Calculated properties

Ag2Nb4O11 in Cc, #9 | r²SCAN | rms vibrational amplitude of O in the a direction at 298 K: 0.097 Å | O rms displacement from equilibrium along b, ⟨u_b²⟩^(1/2), at 298 K: 0.088 Å | r.m.s. amplitude of thermal vibration of O along the c-axis at T = 298 K: 0.094 Å
TlCrP2O7 in P2_1/c, #14 | r²SCAN+U | rms vibrational amplitude of P in the a direction at 298 K: 0.069 Å | P rms displacement from equilibrium along b, ⟨u_b²⟩^(1/2), at 298 K: 0.069 Å | r.m.s. amplitude of thermal vibration of P along the c-axis at T = 298 K: 0.067 Å | rms vibrational amplitude of O in the a direction at 298 K: 0.095 Å | O rms displacement from equilibrium along b, ⟨u_b²⟩^(1/2), at 298 K: 0.099 Å | r.m.s. amplitude of thermal vibration of O along the c-axis at T = 298 K: 0.100 Å